Calculated properties

SnIn9Au5 (Cm, #8), Pd dopant on an Au site (site 1 of 5), site fraction 1/15 | OFR2 (remark: doubtful: it includes the strain energy of another functional's geometry) | substitution energy: -0.48 eV
stannite CdCu2GeTe4, Pb dopant on a Cd site, site fraction 1/5 | HSE (remark: doubtful: it includes the strain energy of another functional's geometry) | substitution energy: 0.95 eV
Bi2Se3O10 (C2/c), Sb substituting for Se (3-fold site), 1 in 6 | r²SCAN | substitution energy: -0.39 eV
ordered Sc0.8Ga0.2N (I4/mmm, #139), In dopant on a Sc site (site 2 of 2), site fraction 1/20 | PET-OMat-S (machine-learned potential) | substitution energy: 4.72 eV